Simulation summary

Ca2AuP (space group Cm) was studied in DFT (PBEsol) (remark: doubtful: it relaxed to a cell whose proportions differ from the given one's by over 8%), where its volume of the unit cell equals 207.5 Å³, its number of atoms in the cell equals 8 and its volume per atom equals 25.93 Å³.
Sn3Se (space group Pmm2) was studied in r2SCAN+rVV10, where its cell volume V equals 109.2 Å³ and its number of atoms in the cell equals 4.